Simulation summary

orthorhombic LaMnRu [Imma] by r2SCAN meta-GGA → 5d-projected local density of states at the Fermi level per eV per lanthanum atom 0.48, 4f-projected local density of states at the Fermi level per eV per lanthanum atom 0.087, 3d-projected local density of states at the Fermi level per eV per manganese atom 0.44, 4d-projected local density of states at the Fermi level per eV per ruthenium atom 0.61
ThNiSn [F-43m], at 300 K by r2SCAN meta-GGA → median mean free path of heat carriers 29 nm, thermal-conductivity-weighted median phonon group velocity 2.5 km/s, median lifetime of the phonons responsible for heat conduction 12 ps
BaBe8As2P4 [I-4m2], (001) surface by r²SCAN+rVV10 → surface energy 0.81 J/m2
orthorhombic Pd₆PtAu₅ [Cmmm] by r2SCAN meta-GGA → 4d-projected local density of states at the Fermi level per eV per palladium atom 1.07, 5d-projected local density of states at the Fermi level per eV per platinum atom 1.66, 5d-projected local density of states at the Fermi level per eV per gold atom 0.21